formula; symmetry; system; method; remark; result; experiment
monoclinic C8H5NO8U; #15; -; r2SCAN+SOC; -; "spin splitting ΔEVB 0.00 meV; linear spin-splitting coefficient for holes 0.00 eV Å; CB spin splitting 0.00 meV; conduction-band spin-splitting coefficient α 0.00 eV Å"; -
cubic BaSnO3(100) covered by rhombohedral Pt3Te4(0001); -; -; r2SCAN+rVV10 with HSE06 band edges; this method failed a lab check: a barrier's change between two metals on one substrate; "ΦBn 0.807 eV; ΦBp 1.78 eV"; -
tetragonal KNaSmTaO5; #129; Er_Na center; DFT-HSE06; "further charges may be stable; 4f levels left out"; "(2+/1+) defect level above the top of the valence band 4.26 eV; (2+/1+) defect level below the bottom of the conduction band 0.82 eV; (1+/0) defect level above the top of the valence band 4.61 eV; (1+/0) defect level below the bottom of the conduction band 0.46 eV"; -
tetragonal PbO2; #141; at 300 K; DFT-r2SCAN; -; "lattice thermal conductivity along the a axis within a single 100 nm grain 4.7 W/m·K; phonon thermal conductivity in the b direction inside one 100 nm grain 4.7 W/m·K; grain-interior phonon thermal conductivity parallel to c at 100 nm grain size 2.2 W/m·K"; -
Dy4B4O11F2; C2/c; (100) surface, ending in O over Dy, from the bulk band edges; DFT-r2SCAN; 4f levels left out; surface electron affinity χ 0.61 eV; -
orthorhombic CsClO2; #63; -; DFT-r2SCAN; -; "formation energy relative to the convex hull 358 meV atom⁻¹; E_coh 2.70 eV per atom; volumetric mass density 3.60 g/cc"; -
monoclinic Sr3Si2As4; #15; Sn_As center, site 8f at 0.25 0.2 0.28, in the growth that favours it most; r2SCAN+rVV10 with HSE06 band edges; -; formation energy with the Fermi level at midgap 1.32 eV; -
cubic RbH(110) deposited on rhombohedral Bi2Te2Se(0001); -; -; r2SCAN+rVV10 with HSE06 band edges; -; "valence band offset of RbH with respect to Bi2Te2Se 0.481 eV; conduction band offset of RbH with respect to Bi2Te2Se 4.09 eV"; -
monoclinic SrTi(PO4)2; #15; -; r2SCAN shifted to the HSE06 gap; -; "refractive index at 589 nm in a direction 52° from the a axis 1.79; refractive index along the b axis at 589 nm 1.80; n(589 nm) at 25° from c 1.87"; -
zinc-blende CdSe; F-43m; +1% uniaxial strain along [110]; DFT-HSE06; -; calculated Eg (direct) 1.474 eV; unstrained CdSe (zincblende, F-43m): band gap = 1.7 eV (300 K)
Ta3GeB; Cmcm; -; DFT-r2SCAN; -; volume per atom 15.0 Å³/atom; -
MgGa; I41/a; -; DFT-r2SCAN; -; room-temperature resistivity 23.0 μΩ·cm; -